Simulation summary

GaAlN$_2$ (Pmc2$_1$) was studied in r²SCAN, where its hull distance equals 3 meV atom⁻¹, its E$_{coh}$ per atom equals 5.14 eV atom⁻¹ and its volumetric mass density equals 4.76 g cm⁻³.
Na2TlAsBr6 (R3) was studied in r2SCAN+rVV10, where its calculated band gap E$_g$ equals 2.46 eV.
BaFeN$_2$ (C2/c) was studied in r²SCAN, where its r.m.s. amplitude of vibration of nitrogen parallel to the a axis at 298 K equals 0.101 Å, its root-mean-square displacement of nitrogen atoms along b at 298 K equals 0.114 Å and its rms displacement of N along c at 298 K equals 0.098 Å.
Within r²SCAN, YbAc$_2$Mg (Fm-3m) is found to have a partial DOS of Yb 5d states at E$_F$ per eV and Yb atom of 0.52, a partial DOS of Yb 4f states at E$_F$ per eV and Yb atom of 0.39, a partial DOS of Ac 6d states at E$_F$ per eV and Ac atom of 0.75 and a partial DOS of Ac 5f states at E$_F$ per eV and Ac atom of 0.12.